Simulation summary

Ni6IrPt [P4/mmm]; DFT (r2SCAN); interband part of Im ε(ω) at a photon energy of 0.5 eV: 90; interband part of Im ε(ω) at a photon energy of 0.75 eV: 45; interband part of Im ε(ω) at a photon energy of 1 eV: 40; interband part of Im ε(ω) at a photon energy of 1.25 eV: 39; interband part of Im ε(ω) at a photon energy of 1.5 eV: 32; interband part of Im ε(ω) at a photon energy of 2 eV: 26
Pt3B2 [R-3c]; DFT (r2SCAN); interband part of Im ε(ω) at a photon energy of 0.5 eV: 4.4; interband part of Im ε(ω) at a photon energy of 0.75 eV: 22; interband part of Im ε(ω) at a photon energy of 1 eV: 22; interband part of Im ε(ω) at a photon energy of 1.25 eV: 17; interband part of Im ε(ω) at a photon energy of 1.5 eV: 19; interband part of Im ε(ω) at a photon energy of 2 eV: 18
Au5Zn4 [P6_3/mcm]; DFT (r2SCAN); interband part of Im ε(ω) at a photon energy of 3 eV: 7.4; interband part of Im ε(ω) at a photon energy of 5 eV: 3.7
HfTeS [P3m1]; r2SCAN+rVV10; interband part of Im ε(ω) at a photon energy of 0.5 eV: 0.00; interband part of Im ε(ω) at a photon energy of 0.75 eV: 0.52; interband part of Im ε(ω) at a photon energy of 1 eV: 7.1; interband part of Im ε(ω) at a photon energy of 1.25 eV: 7.7; interband part of Im ε(ω) at a photon energy of 1.5 eV: 14; interband part of Im ε(ω) at a photon energy of 2 eV: 13
VMnFeSi [F-43m]; DFT (r2SCAN); interband part of Im ε(ω) at a photon energy of 0.5 eV: 0.23; interband part of Im ε(ω) at a photon energy of 0.75 eV: 0.64; interband part of Im ε(ω) at a photon energy of 1 eV: 2.5; interband part of Im ε(ω) at a photon energy of 1.25 eV: 9.1; interband part of Im ε(ω) at a photon energy of 1.5 eV: 18; interband part of Im ε(ω) at a photon energy of 2 eV: 46
ScMg4Rh5 [P4/mmm]; DFT (r2SCAN); interband part of Im ε(ω) at a photon energy of 0.5 eV: 52; interband part of Im ε(ω) at a photon energy of 0.75 eV: 30; interband part of Im ε(ω) at a photon energy of 1 eV: 17; interband part of Im ε(ω) at a photon energy of 1.25 eV: 9.9; interband part of Im ε(ω) at a photon energy of 1.5 eV: 10; interband part of Im ε(ω) at a photon energy of 2 eV: 13
La2AgAu3Zn4 [P-4m2]; DFT (r2SCAN); interband part of Im ε(ω) at a photon energy of 0.5 eV: 103; interband part of Im ε(ω) at a photon energy of 0.75 eV: 60; interband part of Im ε(ω) at a photon energy of 1 eV: 37; interband part of Im ε(ω) at a photon energy of 1.25 eV: 25; interband part of Im ε(ω) at a photon energy of 1.5 eV: 17; interband part of Im ε(ω) at a photon energy of 2 eV: 12
Ca2Ni3CuSn4 [P-4m2]; DFT (r2SCAN); interband part of Im ε(ω) at a photon energy of 0.5 eV: 75; interband part of Im ε(ω) at a photon energy of 0.75 eV: 35; interband part of Im ε(ω) at a photon energy of 1 eV: 26; interband part of Im ε(ω) at a photon energy of 1.25 eV: 16; interband part of Im ε(ω) at a photon energy of 1.5 eV: 15; interband part of Im ε(ω) at a photon energy of 2 eV: 9.6
SrMg10Zn2 [Fmmm]; DFT (r2SCAN); interband part of Im ε(ω) at a photon energy of 3 eV: 5.1; interband part of Im ε(ω) at a photon energy of 5 eV: 1.2
La6GeP2S3 [C2/m]; r2SCAN+rVV10; interband part of Im ε(ω) at a photon energy of 3 eV: 6.7; interband part of Im ε(ω) at a photon energy of 5 eV: 7.0
ScPd8Bi2 [Immm]; DFT (r2SCAN); interband part of Im ε(ω) at a photon energy of 3 eV: 14; interband part of Im ε(ω) at a photon energy of 5 eV: 7.1
Mg2Al3Si2 [C2/m]; DFT (r2SCAN); interband part of Im ε(ω) at a photon energy of 3 eV: 22; interband part of Im ε(ω) at a photon energy of 5 eV: 4.2